[r2SCAN meta-GGA] trigonal Sr4Ta2O9 (P-3c1, #165): basal-plane hole effective mass = 16 m₀
[r2SCAN+rVV10] monoclinic C6H20Cl2N4O4S (C2/c, #15): hole mass 16° off the c-axis = 44 m₀